formula  symmetry  method  N(E_F) [per eV per atom]
tetragonal Al₄Sc₅La  P4/mmm  r²SCAN  0.50
monoclinic InAg₂Te₃  Cc  r2SCAN+rVV10  0.47
orthorhombic SnAu₂Mg  Cmcm  r²SCAN  0.32
tetragonal Ir₄NiY₅  P4/mmm  r²SCAN  0.44
rhombohedral Al₇Zr₆  R-3m  r²SCAN  0.50
orthorhombic Ag₁₀YSr  Pmmm  r²SCAN  0.51
hexagonal Tl₂Pd₄EuCa  P-6m2  r²SCAN  0.54
Sr2CaPd3Sb4  P-4m2  r2SCAN+rVV10  0.47
tetragonal SnRh₄Mn₃  I4/mmm  r²SCAN  0.47
La6SbAs3P2  C2/m  r2SCAN+rVV10  0.039
hexagonal Cr₃Ta₄  P6/mmm  r²SCAN  0.71
tetragonal GaNi₉Ti₂  P4/mmm  r²SCAN  0.45
orthorhombic HfRh₂Si  Cmcm  r²SCAN  0.53
orthorhombic Au₅Ag₃  Pmm2  r²SCAN  0.28
monoclinic CdNa₆Ge₂  C2/m  r²SCAN  0.031
orthorhombic ordered Hf₂.₅Ti₂.₅Sn₃  Amm2  r²SCAN  0.58
trigonal Al₂DySi₂  P-3m1  r²SCAN  0.30
rhombohedral HfMgAs₂  R-3m  r²SCAN  0.15
CoRh2Ga4  R-3m  r²SCAN  0.47
hexagonal Fe₇Y₂B₃  P6/mmm  r²SCAN  0.26
triclinic CaP₃  P-1  r²SCAN  0.004
Ba2Rh2Ir3B4  Fmmm  r²SCAN  0.33
monoclinic PdIrSb₆  C2/m  r2SCAN+rVV10  0.41
Zr2Fe3Co  R-3m  r²SCAN  0.70
tetragonal SnRhSc₂  P4/mmm  r²SCAN  0.50
tetragonal RhY₄  I4₁/amd  r²SCAN  0.92
tetragonal W₅V₂Ti  I4/mmm  r²SCAN  0.88
tetragonal In₂Au₆Cu  P4₂/mnm  r²SCAN  0.24
monoclinic PtCd₂Na₃O₆  C2/m  r²SCAN  0.38
monoclinic NiRa₂Sb₂  C2/m  r2SCAN+rVV10  0.66
orthorhombic Sn₂CuCa  Cmcm  r²SCAN  0.32
tetragonal SnPd₇As₂Te₂  I4/mmm  r²SCAN  0.32